At the DFT-PBEsol level, BaAuGa2 (R-3m) shows a cell volume V (hexagonal axes) of 298.6 Å³ and a number of atoms in the cell of 12.
At the PBE+U level, ordered PbZr$_{0.5}$Ti$_{0.5}$O$_3$ (Fm$\bar{3}$m) shows a unit cell volume of 544.8 Å³ and a number of atoms in the cell of 40.
According to DFT-r2SCAN, Nb$_2$AsP (Cm) has a volume of the conventional unit cell of 268.4 Å³ and a number of formula units Z of 4.
According to DFT-r2SCAN, Rh$_3$Co$_4$Ru (Cm) (remark: doubtful) has a unit cell volume of 203.3 Å³ and a number of atoms in the cell of 16.
At the EAM (force field) level, TaAg$_2$Cu (P4/mmm) (remark: doubtful: it relaxed to a cell whose proportions differ from the given one's by over 8%) shows a unit cell volume (4 atoms) of 64.71 Å³ and a volume per atom of 16.18 Å³.
At the PET-OMAD-S (machine-learned potential) level, Ti$_3$Mo$_3$C$_4$N$_2$ (P4mm) shows a unit cell volume (Z = 1) of 118.6 Å³.
According to PBE0, RbHTeO$_3$ (P1) has a unit cell volume (6 atoms) of 116.9 Å³.
According to DFT-r2SCAN, Ho$_4$GeSi$_3$ (Pmm2) has a unit-cell volume of 171.0 Å³ and a number of formula units Z of 1.
At the r²SCANh level, orpiment (arsenic trisulfide) shows a conventional cell volume of 516.4 Å³ and a number of formula units Z of 4.
According to r²SCAN+U, cobalt tellurite (CoTeO$_3$) (Pnma) has a volume of the unit cell (Z = 4) of 243.2 Å³.
At the r²SCAN+U+rVV10 level, K$_2$VO(SeO$_4$)$_2$ (P2$_1$2$_1$2$_1$) shows a unit cell volume (Z = 4) of 868.0 Å³ and a volume per atom of 15.50 Å³.
At the DFT-r2SCAN level, Mg$_3$InGe$_8$ (R$\bar{3}$m) shows a cell volume (hexagonal axes) of 775.0 Å³ and a number of atoms in the cell of 36.
According to DFT-r2SCAN, Ga$_3$P$_2$As (I$\bar{4}$m2) has a unit cell volume of 252.5 Å³ and a number of formula units Z of 2.
According to DFT-r2SCAN, In$_4$N$_2$PAs (I$\bar{4}$2m) has a unit cell volume (Z = 2) of 332.6 Å³.
According to r²SCAN+rVV10, Sn$_5$Se$_7$ (C2/m) has a volume of the unit cell (24 atoms) of 643.9 Å³ and a volume per atom of 26.83 Å³.
At the r²SCAN+rVV10 level, LaPtSb (P3m1) shows a unit cell volume (3 atoms) of 75.78 Å³.
At the r²SCAN+D3 level, trigonal selenium (P3$_1$21) shows a volume of the conventional unit cell (3 atoms) of 81.42 Å³.
According to PET-OMat-S (machine-learned potential), Ag$_4$CuIn$_3$ (P2/m) has a unit-cell volume of 154.9 Å³ and a number of formula units Z of 1.
According to DFT-HSE06, BaPdS$_2$ (Cmcm) has a cell volume (16 atoms) of 414.6 Å³ and a volume per atom of 25.91 Å³.
At the DFT-HSE06 level, MgCd$_2$S$_3$ (Immm) shows a unit cell volume (12 atoms) of 233.5 Å³.
According to DFT-r2SCAN, CsAgTe (P2$_1$3) has a unit cell volume (12 atoms) of 456.4 Å³.
At the MACE-MPA-0+D3(BJ) (machine-learned potential) level, ordered Ba$_{0.5}$Ca$_{0.5}$HfO$_3$ (P4/mmm) shows a cell volume V of 141.0 Å³ and a number of atoms in the cell of 10.
At the r²SCANh level, Ba$_2$S$_2$O$_7$ (Pm) shows a unit cell volume (44 atoms) of 680.2 Å³.
According to SevenNet-l3i5 (machine-learned potential), Hf$_3$ZrSe$_8$ (Cmmm) has a unit cell volume of 559.0 Å³ and a number of formula units Z of 2.